First-principles data

According to r2SCAN meta-GGA, orthorhombic Sn3RhMn2 in Cmmm, No. 65 has a magnetic moment of 0.00 μB per formula unit. According to r2SCAN meta-GGA, hexagonal Ga3Nb2Zr3 in P63/mcm, No. 193 has a magnetic moment of 0.00 μB per formula unit. According to r2SCAN meta-GGA, Ti5Ga3Al in P63/mcm (remark: the magnetic order is undecided) has a magnetic moment of 0.00 μB per formula unit. At the HSE06 hybrid DFT level, trigonal Mg2CaN2 in P-3m1, No. 164 shows a magnetic moment of 0.00 μB per formula unit. At the r2SCAN meta-GGA level, orthorhombic AlLiO2 in Pna21, No. 33 shows a magnetic moment of 0.00 μB per formula unit. According to r2SCAN+rVV10, orthorhombic Ag2BaSiTe4 in I222, No. 23 has a magnetic moment of 0.00 μB per formula unit. According to r2SCAN+U, cubic ReUK2O6 in Fm-3m, No. 225 has a magnetic moment of 3.0 μB per formula unit. According to r2SCAN+D3, tetragonal V5Ge3 in I4/mcm, No. 140 (remark: in its own antiferromagnetic order) has a magnetic moment of 0.00 μB per formula unit. According to r2SCAN+U, triclinic Ba4Fe4PO32S7 in P1, No. 1 (remark: the magnetic order is undecided) has a magnetic moment of 1.00 μB per formula unit. According to r2SCAN meta-GGA, orthorhombic Y2TeSe2 in Immm, No. 71 has a magnetic moment of 0.00 μB per formula unit. At the DFT-LDA level, monoclinic MnPS3 in C2/m, No. 12 (remark: not the ground state) shows a magnetic moment of 4.77 μB per formula unit. According to r2SCAN+U, Zn4FeAlO7 in P2/m has a magnetic moment of 0.00 μB per formula unit. At the r2SCANh level, Cu6Cr3RhMo4O24 in R-3 shows a magnetic moment of 3.00 μB per formula unit. According to r2SCAN meta-GGA, tetragonal Ga2BeO4 in I-42d, No. 122 has a magnetic moment of 0.00 μB per formula unit. At the r2SCAN+rVV10 level, ThO(CO3) in Pmma shows a magnetic moment of 0.00 μB per formula unit. According to r2SCAN meta-GGA, tetragonal SnRh6U in P4/mmm, No. 123 has a magnetic moment of 0.00 μB per formula unit.